Computed values

Li₂AgTcF₈ (Cmmm) | HSE | calculated energy gap 2.19 eV
BaCuO2 (Cmcm) | r2SCAN+U | incompressibility 89 GPa [measured: BaCuO2 (Im-3m): bulk modulus 114 GPa]
Na₄Ru(NO₂)₆·H₂O (C2/c) | r²SCAN | magnitude of the H quadrupole coupling constant 0.255 MHz | highest pure quadrupole resonance frequency of hydrogen 0.198 MHz
AcS (Fm-3m) | r2SCAN+rVV10 | electron occupation of the 6d subshell per actinium atom 2.1 | electron occupation of the 5f subshell per actinium atom 0.4 | occupied Ac 5f band center relative to the Fermi level -3.65 eV | electron occupation of the 3p subshell per sulfur atom 4.5 | occupied S 3p band center relative to the Fermi level -4.80 eV